Calculated properties

| Formula | Space group | Theory | Result |
|---|---|---|---|
| Ga4GeAs2Te | I-42m | r²SCAN+rVV10 | lattice thermal conductivity along a at 300 K by the Boltzmann equation in r2SCAN 17.41 W/(m K); lattice thermal conductivity along b at 300 K by the Boltzmann equation in r2SCAN 17.41 W/(m K); lattice thermal conductivity along c at 300 K by the Boltzmann equation in r2SCAN 15.24 W/(m K); free path beyond which half of the heat is carried at 300 K by the Boltzmann equation in r2SCAN 150.4 nm; mean lattice thermal conductivity with one isotope of each element at 300 K by the Boltzmann equation in r2SCAN 17.12 W/(m K); share of the heat-carrying phonons' scattering that is by four-phonon collisions at 300 K by the Boltzmann equation in r2SCAN 9.5 % |
| AgZn2InTe4 | I-42m | DFT-r2SCAN | lattice thermal conductivity along a at 300 K by the Boltzmann equation in r2SCAN 3.87 W/(m K); lattice thermal conductivity along b at 300 K by the Boltzmann equation in r2SCAN 3.87 W/(m K); lattice thermal conductivity along c at 300 K by the Boltzmann equation in r2SCAN 3.63 W/(m K); free path beyond which half of the heat is carried at 300 K by the Boltzmann equation in r2SCAN 108.9 nm; mean lattice thermal conductivity with one isotope of each element at 300 K by the Boltzmann equation in r2SCAN 3.82 W/(m K); share of the heat-carrying phonons' scattering that is by four-phonon collisions in r2SCAN at 300 K 21.2 % |